r2SCAN gives intermetallic Sr$_2$Pt$_4$ZnGa$_3$ in P$\bar{4}$m2, tetragonal an average Bader volume of Sr of 17.8 Å^3, an average Bader volume of Pt of 25.7 Å^3, an average Bader volume of Zn of 14.3 Å^3 and an average Bader volume of Ga of 14.7 Å^3. r2SCAN predicts that intermetallic Ba$_2$Zn$_3$Al$_5$ in P$\bar{4}$m2, tetragonal has an average Bader volume of Ba of 26.5 Å^3, an average Bader volume of Zn of 22.3 Å^3 and an average Bader volume of Al of 21.5 Å^3. r2SCAN gives Tm3Au3Sb4 in I-43d an average Bader volume of Tm of 16.2 Å^3, an average Bader volume of Au of 24.9 Å^3 and an average Bader volume of Sb of 28.2 Å^3. r2SCAN gives Fe2 Si2 Tb1 in No. 139 an average Bader volume of Tb of 15.9 Å^3, an average Bader volume of Fe of 13.3 Å^3 and an average Bader volume of Si of 17.9 Å^3. r2SCAN gives Cr1 F1 La1 O4 in No. 12 an average Bader volume of La of 18.1 Å^3, an average Bader volume of Cr of 7.3 Å^3, an average Bader volume of O of 17.3 Å^3 and an average Bader volume of F of 17.2 Å^3. r²SCAN+rVV10 predicts that the cesium technetium phosphide Cs$_2$TcP$_2$ in Ibam, orthorhombic has an average Bader volume of Cs of 38.4 Å^3, an average Bader volume of Tc of 18.4 Å^3 and an average Bader volume of P of 33.0 Å^3. r2SCAN gives intermetallic MgCrAu$_{14}$ in P4/mmm, tetragonal an average Bader volume of Mg of 5.5 Å^3, an average Bader volume of Cr of 11.3 Å^3 and an average Bader volume of Au of 18.6 Å^3. r2SCAN predicts that ScIn3F6 in I4/m has an average Bader volume of Sc of 8.1 Å^3, an average Bader volume of In of 27.8 Å^3 and an average Bader volume of F of 15.5 Å^3. r2SCAN predicts that intermetallic YAgAu$_2$ in Fm$\bar{3}$m, cubic has an average Bader volume of Y of 14.2 Å^3, an average Bader volume of Ag of 18.6 Å^3 and an average Bader volume of Au of 24.0 Å^3. r²SCAN+rVV10 predicts that C17H13F3N2O3S in P-1 has an average Bader volume of C of 10.9 Å^3, an average Bader volume of H of 6.3 Å^3, an average Bader volume of O of 17.8 Å^3, an average Bader volume of N of 13.4 Å^3, an average Bader volume of S of 4.8 Å^3 and an average Bader volume of F of 15.4 Å^3. r2SCAN predicts that intermetallic ScFe$_4$Al$_8$ in I4/mmm, tetragonal has an average Bader volume of Sc of 11.6 Å^3, an average Bader volume of Fe of 21.6 Å^3 and an average Bader volume of Al of 10.8 Å^3. r2SCAN gives KSb$_4$O$_6$I in P6/mmm, hexagonal an average Bader volume of K of 24.6 Å^3, an average Bader volume of Sb of 22.3 Å^3, an average Bader volume of O of 18.8 Å^3 and an average Bader volume of I of 49.8 Å^3.